Zr-Rh-Au compound Zr2Rh2Au (P4/mbm, no. 127) | r2SCAN | formation energy -0.8 eV per atom
barium strontium copper germanide (BaSrCuGe3) (Fmmm, no. 69) | r2SCAN | formation energy -0.6 eV per atom
zirconium nickel oxide (Zr3NiO) (Cmcm, no. 63) | r2SCAN | formation energy -1.4 eV per atom
Y-Mg-Fe compound Y2MgFe2 (Cmmm, no. 65) | r2SCAN | formation energy 0.1 eV per atom